{"formula": "Sr2Co2P2N", "sg": "C2/m", "xc": "r2SCAN meta-GGA", "remark": "The state that began with all its spins parallel has moments of quite other sizes, and lies 22 meV per spin above this order in r2SCAN, which is far less than in the model. So its spins don't follow the model, and none of these values can be relied on", "Curie Weiss temperature [K]": -586}
{"formula": "RaFe2Cl8", "sg": "P-1, triclinic", "xc": "r2SCAN+U+rVV10", "Curie Weiss temperature [K]": -25}